[r2SCAN] PtGe2 deposited on Si(100): specific interface energy γi = 0.454 J m⁻²
[r2SCAN] Au3Cu deposited on 4H-SiC(000-1): specific interface energy γi = 1.25 J m⁻²
[r2SCAN] Sc deposited on AlGaAs2(110): specific interface energy γi = -2.23 J m⁻²
[r2SCAN] NiGa on BeTe(001): specific interface energy γi = 0.92 J m⁻²
[r2SCAN] ScSb deposited on GaN(000-1): specific interface energy γi = 0.39 J m⁻²
[r2SCAN] Ti deposited on CdSe(000-1): specific interface energy γi = -1.39 J m⁻²
[r2SCAN] Hf2Pd deposited on GaN(0001): specific interface energy γi = -0.34 J m⁻²
[r2SCAN] Ir2Si deposited on SiGe(100): specific interface energy γi = 0.09 J m⁻²